DFT results

We ran r2SCAN meta-GGA on the (100) surface of BaFeCoP2 (I-4m2) (3.7 Å film) and found that its net moment is 0.81 μB/atom.
We ran r2SCAN+rVV10 on Ca3PSb (C2/m) and found that its energy above hull is 47 meV/atom, its cohesive energy is 3.84 eV/atom, its density is 3.24 g/cm³ and its formation energy with spin-orbit coupling is -1.240 eV/atom.
We ran DFT (PBEsol) on BaAgBiS3 (P21/m) and found that its shear modulus (Hill average) is 24.79 GPa, its Young's modulus (Hill average) is 63.40 GPa, its Poisson's ratio (Hill average) is 0.279, its longitudinal speed of sound in a polycrystal is 3.671 km/s and its transverse speed of sound in a polycrystal is 2.032 km/s.
We ran the study of a defect (r2SCAN, against HSE06's band edges) on the H_i defect in Be3Po4Zn (Pmn21) and found that its defect's formation energy in mid-gap, under the growth that favours it is 1.22 eV.
When LaRh (P63/mmc) is calculated with r2SCAN meta-GGA, the unscreened plasma energy of free electrons is 3.14 eV, the lowest plasmon is 10.46 eV, the sunlight absorbed by an opaque piece is 50 %, the daylight through a 10 nm film is 24 %, the width of hyperbolic range is 0.00 eV and the mean interband ε2 from 800 to 2500 nm is 22.
We ran r2SCAN meta-GGA on BiAu3O6 (C2/m) and found that its hole mass (at 8° from [101]) is 0.80 m_e, its hole mass (along b) is 1.3 m_e and its hole mass (at 26° from c) is 7.2 m_e.
We ran r2SCAN+rVV10 on La8P3SeTe4 (R-3m) (remark: metallic, and in good metals electrons carry most of the heat) and found that its bulk over shear modulus is 1.79, its longitudinal sound speed is 4.40 km/s, its transverse sound speed is 2.49 km/s, its mean sound speed is 2.77 km/s, its Debye temperature is 264 K and its minimum lattice thermal conductivity is 0.53 W/(m K).
We ran r2SCAN's bands fitted to HSE06's (with spin-orbit coupling) on MgS2Zn (Pna21) (temperature: 600, bands: hse06, carriers: holes, doping: 19) and found that its band gap of the bands used, in HSE06 with spin-orbit coupling is 4.05 eV.
When CsV3[BP2O8(OH)2]2·2H2O (C2/m) is calculated with r2SCAN+U, the other spins edge below the valence band top is 1.92 eV and the other spins edge above the conduction band bottom is 1.28 eV.
When N2NiPtSr4Zn2 (I4/mmm) is calculated with WC, the energy of formation is -0.50 eV/atom.
We ran r2SCAN+rVV10 on KLa2CuS4 (Cmcm) and found that its mean electron mass is 0.80 m_e.
We ran r2SCAN meta-GGA on FePtV (Cmcm) and found that its states at the Fermi level is 0.61 per eV per atom.
When Au2In3Y3 (P-62m) is calculated with r2SCAN meta-GGA, the elastic constant (C11) is 123 GPa, the elastic constant (C12) is 60.4 GPa, the elastic constant (C13) is 61.9 GPa, the elastic constant (C33) is 96.0 GPa and the elastic constant (C44) is 55.3 GPa.
When Ba10CaY4Cu15O35 (P-1) is calculated with r2SCAN meta-GGA, the energy of formation is -2.01 eV/atom.
When AgO6TeV (P-31c) is calculated with r2SCAN meta-GGA, the shear modulus is 27.6 GPa, the Young's modulus is 74.8 GPa, the Poisson ratio is 0.36, the density is 5.61 g/cm³, the hydrostatic bulk modulus is 65.2 GPa and the universal anisotropy index is 3.3.
We ran r2SCAN meta-GGA on the (110) face of Al3FeSc4 (P4/mmm) and found that its work function is 3.81 eV.
When BeFr2Te2 (Ibam) is calculated with r2SCAN+rVV10, the energy above hull is 0.0 meV/atom, the density is 5.80 g/cm³ and the formation energy with spin-orbit coupling is -0.942 eV/atom.
When cubic GaP(100) on tetragonal ZnSiAs2(100), coincidence cell 2 is calculated with r2SCAN+rVV10 with HSE06 band edges (remark: not checked against measurements), the valence offset (film less substrate) is -0.38 eV and the conduction offset (film less substrate) is 0.14 eV.
When Si4TaZr3 (Pm) is calculated with DFT (PBEsol), the lowest optical phonon at the zone centre (negative if imaginary) is 122.5 cm⁻¹, the electron-phonon coupling constant λ is 0.356 and the electrons' mean free path at 300 K is 6.947 nm.
When Sc4Sb3 (C2/m) is calculated with r2SCAN meta-GGA, the mean field temperature is 243 K.
We ran r2SCAN meta-GGA on BaInSn (P-6m2) and found that its colour CIELAB (L*) is 73, its colour CIELAB (a*) is 2, its colour CIELAB (b*) is 7 and its colour CIELAB (C*) is 7.
When Mo(110)/SnO2(101) is calculated with r2SCAN+rVV10 (remark: the interface didn't stay intact; this method failed a lab check: a work of adhesion's change between two substrates), the work of separation is 3.78 J/m², the work of adhesion (at most twice the metal's surface energy) is 3.78 J/m² and the contact angle is 83 degrees.
We ran LAK on Al4N3P (Cm) and found that its onset of strong absorption (10 per μm) is 4.630 eV, its reflectance at 589 nm is 16.93 %, its refractive index at 589 nm is 2.398, its extinction coefficient at 589 nm is 0.015, its refractive index at 193 nm is 2.844 and its extinction coefficient at 193 nm is 1.300.
When Ca2CuLa2O12Ti3 (P4/mmm) is calculated with r2SCAN meta-GGA, the hole mass (in the ab plane) is 0.42 m_e.
When AgLaSeTe (R-3m) is calculated with r2SCAN+rVV10, the volume is 29.2 Å³/atom.
When La2O6SnSr (R3) (+1% (0001) biaxial strain) is calculated with GW (G₀W₀@r2SCAN), the calculated band gap is 5.27 eV.
When CoNi14Ru (Amm2) is calculated with r2SCAN meta-GGA, the resistivity times mean free path along worst axis is 12.1 ×10⁻¹⁶ Ω m² and the spin polarisation of current is 36 %.
We ran r2SCAN meta-GGA on Ag6In5La3 (Immm) and found that its permittivity at 633 nm (ε1) is -2.4 and its permittivity at 633 nm (ε2) is 18.
We ran r2SCAN meta-GGA on In4RhSc5 (P4/mmm) and found that its energy of formation is -0.67 eV/atom.
When Ag6Au5Zn (Immm) is calculated with r2SCAN meta-GGA, the absorption of a small sphere in water (400 to 700 nm) is 35 μm²/μm³ and the absorption of a small sphere in water (700 to 1350 nm) is 0.89 μm²/μm³.
We ran HSE06 hybrid DFT on the H_i defect in anhydrite (CaO4S) and found that its transition level above valence band (+1/-1) is 4.45 eV and its transition level below conduction band (+1/-1) is 3.64 eV.
We ran r2SCAN meta-GGA on Ba3OS2 (P-3m1) (+2.4% strain along [1-100], no Poisson relaxation) (remark: without LO-TO splitting) and found that its top optical phonon is 293 cm-1.